Simulation summary

compound & symmetry & system & functional & remark & result \\
\hline
potassium aluminum antimonide (K$_{3}$Al$_{2}$Sb$_{3}$) & Cmcm, orthorhombic & - & r2SCAN+rVV10 shifted to the HSE06 gap & - & refractive index at 589 nm for light polarized along a 3.57; refractive index n along [010] at λ = 589 nm 2.96; refractive index at 589 nm for light polarized along c 3.48 \\
Ba2LaAg5S6 & C2/m & Mn on La's site, in the growth that favours it most & r2SCAN with HSE06 band edges & - & defect formation energy at the valence band maximum (q = +1) 1.66 eV; defect formation energy at the valence band maximum (q = -1) 1.46 eV; defect formation energy at the valence band maximum (q = -2) 4.32 eV \\
lanthanum ruthenium iridium phosphide (LaRuIrP$_{2}$) & P4/nmm, tetragonal & - & DFT (r2SCAN) & - & atomic volume 17.0 A^3/atom \\
Y$_{3}$O$_{3}$Se & R$\bar{3}$, rhombohedral & - & DFT (r2SCAN) & - & atomic volume 18.1 A^3/atom \\
strontium magnesium chromium nitride (Sr$_{2}$MgCrN$_{4}$) & Pmmn, orthorhombic & - & r2SCAN + spin-orbit coupling & The undoped crystal's own electrons and holes change the coefficient by 10 μV/K or more up to 10¹⁸ per cm³ at 900 K, and the second set's often at heavier doping and lower temperature too. Those values hang on the gap, and on giving electrons and holes the same relaxation time. r2SCAN usually makes a gap too narrow. HSE06 gives these bands a gap of 1.97 eV & n$_{i}$ at 600 K 2.5e+15 cm⁻³; n$_{i}$ at 900 K 2.3e+17 cm⁻³ \\
Ti$_{3}$TaNi$_{2}$ intermetallic & P4/mmm, tetragonal & - & DFT (r2SCAN) & - & (ρλ)_max (worst transport axis) 16.2 ×10⁻¹⁶ Ω m² \\
Cd2SnGeN4 & I-4 & on the lattice of Zn2SnGeN4 & DFT-PBEsol & - & min. optical phonon freq. at Γ (imag. as negative) 78.63 cm⁻¹ \\
sodium cadmium rhodium fluoride (Na$_{2}$CdRhF$_{8}$) & Cmmm, orthorhombic & - & DFT (r2SCAN) & - & enthalpy of formation -2.35 eV atom⁻¹ \\